DFT results

amorphous SiO2, Ta on Si's site
functional: DFT-HSE06
remark: this method missed its lab check; a learned potential made the glass; HSE06 spreads holes too much in silica
standard deviation of the site distribution of vertical levels for the +1 to 0 transition, referenced to the valence band top: 0.21 eV
standard deviation of the site distribution of vertical levels for the 0 to +1 transition, referenced to the valence band top: 0.23 eV
standard deviation of the site distribution of vertical levels for the -1 to 0 transition, referenced to the valence band top: 1.24 eV